Compound & Space group & Case & Method & Result \\
\hline
Sc$_{2}$La$_{2}$Sb$_{2}$P & I4/mmm & 121Sb Mössbauer spectroscopy & r2SCAN+rVV10 & Sb isomer shift relative to InSb 1.39 mm/s; e²qQ for Sb 1.07 mm/s; V$_{zz}$(Sb) -2.45 ×10²¹ V/m²; asymmetry parameter η of the Sb EFG tensor 0.00 \\
SbHSF$_{10}$ & P2$_{1}$/c & 121Sb Mössbauer spectroscopy & r2SCAN+rVV10 & Sb isomer shift relative to InSb 9.95 mm/s; e²qQ for Sb -2.56 mm/s; V$_{zz}$(Sb) 5.85 ×10²¹ V/m²; asymmetry parameter η of the Sb EFG tensor 0.96 \\
AlBa$_{2}$SbS$_{5}$ & Pnma & 121Sb Mössbauer spectroscopy & r2SCAN+rVV10 & Sb isomer shift relative to InSb -5.48 mm/s; e²qQ for Sb 10.81 mm/s; V$_{zz}$(Sb) -24.7 ×10²¹ V/m²; asymmetry parameter η of the Sb EFG tensor 0.44 \\
CoMg$_{14}$Sb & P-6m2 & 121Sb Mössbauer spectroscopy & r²SCAN & Sb isomer shift relative to InSb -1.04 mm/s \\
BiPd$_{3}$Sb & C2/m & 121Sb Mössbauer spectroscopy & r²SCAN & Sb isomer shift relative to InSb 0.20 mm/s; e²qQ for Sb 7.65 mm/s; V$_{zz}$(Sb) -17.5 ×10²¹ V/m²; asymmetry parameter η of the Sb EFG tensor 0.06 \\
ZnCsSbSe$_{3}$ & P2$_{1}$/m & 121Sb Mössbauer spectroscopy & r2SCAN+rVV10 & Sb isomer shift relative to InSb -7.56 mm/s; e²qQ for Sb 4.61 mm/s; V$_{zz}$(Sb) -10.5 ×10²¹ V/m²; asymmetry parameter η of the Sb EFG tensor 0.09 \\
Ru$_{2}$GeSb & Pmc2$_{1}$ & 121Sb Mössbauer spectroscopy & r²SCAN & Sb isomer shift relative to InSb 2.00 mm/s; e²qQ for Sb 7.34 mm/s; V$_{zz}$(Sb) -16.8 ×10²¹ V/m²; asymmetry parameter η of the Sb EFG tensor 0.84 \\
Pd$_{3}$MgSb & P2/m & 121Sb Mössbauer spectroscopy & r²SCAN & Sb isomer shift relative to InSb 0.89 mm/s; e²qQ for Sb -6.06 mm/s; V$_{zz}$(Sb) 13.8 ×10²¹ V/m²; asymmetry parameter η of the Sb EFG tensor 0.75 \\
ScFe4Sb12 & Im-3 & 121Sb Mössbauer spectrum & r²SCAN & Sb isomer shift relative to InSb -0.78 mm/s; e²qQ for Sb 8.06 mm/s; V$_{zz}$(Sb) -18.4 ×10²¹ V/m²; asymmetry parameter η of the Sb EFG tensor 0.51 \\
TlSbF$_{4}$ & P2$_{1}$/c & 121Sb Mössbauer spectroscopy & r²SCAN & Sb isomer shift relative to InSb -6.41 mm/s; e²qQ for Sb 14.48 mm/s; V$_{zz}$(Sb) -33.0 ×10²¹ V/m²; asymmetry parameter η of the Sb EFG tensor 0.14 \\